Calculated properties

compound & symmetry & method & result \\
\hline
Br$_3$Li$_5$O & P4/mmm & r2SCAN & unit cell volume 151.6 Å³; number of formula units Z 1 \\
corundum-type In$_2$O$_3$ & - & r2SCAN+U & unit cell volume (hexagonal axes, Z = 6) 382.5 Å³; volume per atom 12.75 Å³ \\
NbP & Fm-3m & MACE-MPA-0 (machine-learned potential) & unit cell volume (Z = 4) 121.5 Å³; volume per atom 15.19 Å³ \\
lanthanum scandium aluminum oxide LaScAl$_2$O$_6$ & Imm2 & SevenNet-0 (machine-learned potential) & unit cell volume 210.1 Å³; number of atoms in the cell 20 \\